First-principles data

Task: estimate the rev-vdW-DF2 result for CdXe2Br2 [P-3m1, no. 164].
Answer: atomic volume 39 Å³/atom

Q: What does LDA give for ScInN2 [P4/mmm, no. 123]?
A: The theoretical Eg is 0.6 eV.

Q: What does r²SCAN+rVV10 give for Th2TeI2 [R-3m, no. 166]?
A: The ρ_calc is 8.29 g cm⁻³, the ΔE vs. competing phases is 61 meV per atom, the cohesive energy per atom is 4.84 eV atom⁻¹ and the DOS(EF) is 0.67 per eV per atom.

Q: What does r²SCAN+rVV10 give for K2CdSiTe4 [C2]?
A: The ρ_calc is 4.22 g cm⁻³, the ΔE vs. competing phases is 47 meV per atom and the cohesive energy per atom is 2.95 eV atom⁻¹.

Task: estimate the HSE06@PBE result for 6H-zinc(II) sulfide (10-10) [P6_3mc, no. 186] (4.4 Å thick).
Answer: theoretical Eg 1.7 eV
As measured, bulk ZnS (6H, P63mc) has a band gap of 3.84 eV.

Task: estimate the r2SCAN result for TlCu6S4 [I4/mmm].
Answer: magnetic moment per atom 0.0 μB/atom

Task: estimate the optB88-vdW result for antiperovskite Sc3AlC (remark: doubtful).
Answer: DOS within ~0.2 eV of EF 0.189 states/eV per atom

Task: estimate the PBE result for MnPt2 [Immm, no. 71].
Answer: ρ_calc 16.46 g cm⁻³, ΔE vs. competing phases 69 meV per atom, cohesive energy per atom 5.31 eV atom⁻¹ and DOS(EF) 0.79 per eV per atom